Computed values

Experimentally, FeCu2Al7 (P4/mnc) has a density of 4.3 g/cm³ (tetragonal, β(FeCu)). When FeCu2Al7 [P4/mnc] is calculated with r2SCAN, the energy above the convex hull is 9 meV atom⁻¹, the E_coh is 3.97 eV atom⁻¹, the density of states at the Fermi energy is 0.24 per eV per atom, the bare Sommerfeld coefficient is 5.6 mJ/(mol K²) and the density is 4.29 g/cm^3.